Calculated properties

crystal & symmetry & measured & theory & ΔE$_f$ [eV per atom] \\
\hline
TaSiN$_2$ & P3m1 & - & MACE-MPA-0 (machine-learned potential) & -0.73 \\
ordered Ta$_{0.5}$Nb$_{0.5}$B & P-6m2 & - & r²SCAN & -0.19 \\
BaBi$_3$Po$_6$ & R-3m & - & r²SCAN+rVV10 & -0.39 \\
Rb2HgO2 & I4/mmm & - & r²SCAN & -1.16 \\
SnF$_2$ & Pbcn & SnF2 (C2/c): formation enthalpy -648.5 kJ/mol (298.15 K) & r²SCAN & -2.41 \\
K$_2$SrP$_6$ & P-6m2 & - & LAK & -0.59 \\
PbS & C2/m & PbS (Fm-3m): formation enthalpy -100 kJ/mol (298 K) & r²SCAN & -0.64 \\
Mg2Ir3Ge & Cmmm & - & r²SCAN & -0.44 \\